PET-OMat-S (machine-learned potential) predicts that Ta₄Co₃IrGe₄ in Pm has a unit cell volume of 174.6 Å³ and a number of atoms in the cell of 12.